According to r²SCAN+rVV10, VSe2 (vanadium diselenide) [R3m, rhombohedral] has an E(VB) − E(VB−1) in the spin channel of the valence-band maximum of 0.39 eV. According to r²SCAN, Ni2RhPd [P4/mmm, tetragonal] has a normalized volume derivative of the magnetic moment, (V/M)(dM/dV) of 0.71 and a modulus of hydrostatic compression of 212 GPa. At the r²SCAN level, Na2SO3 (sodium sulfite) [P-3, trigonal] (evaluated at temperature T = 300 K) shows a force from third-order IFCs as % of that from second-order IFCs at classical thermal displacements of 17. At the r²SCAN level, cotunnite-type SrH2 [Pnma] shows a hull distance of 0.0 meV per atom, a cohesive energy per atom of 2.82 eV per atom and a calculated density of 3.34 g/cm³. In the lab, it shows a cohesive energy of 2.69 eV per atom and a density of 3.27 g/cm³ (distorted PbCl2 type). At the r²SCAN level, Sr3WO6 (tristrontium tungstate) [R-3c, rhombohedral] shows a calculated density of 5.80 g/cm³, a ΔE vs. competing phases of 31 meV per atom and a cohesive energy per atom of 6.00 eV per atom. According to v2-sregTM, VAu [P4/nmm] has an average DOS within approximately ±0.2 eV of the Fermi level of 0.809 states/eV per atom, a ⟨vF⟩ of 3.105 10⁵ m/s, a DOS spin polarization near EF of 9.73 % and a highest spin moment of any atom of 0.645 μB. At the HSE level, the (110) face of Pb3Sn2S3Se2 [I4mm, tetragonal] (11.8 Å slab) shows a calculated minimum direct band gap of 1.691 eV. At the r²SCAN with HSE06 band edges level, Tm on Ca's site in Ba2CaWO6 [I4/m] (remark: further charges may be stable) shows a ZPL position for hole capture by a center of charge 0 of 3.97 eV, a relaxation energy E_rel (hole capture, initial charge 0) of 0.82 eV, a ⟨ħω⟩ (h⁺ capture, initial q = 0) of 81 meV, a Huang–Rhys factor (lower bound) for hole capture in the 0 charge state of 10.2, a classical barrier for nonradiative hole capture in charge state 0 of 3.00 eV and a photoluminescence peak energy for radiative recombination of a valence-band hole with the defect in charge state 0 of 3.14 eV.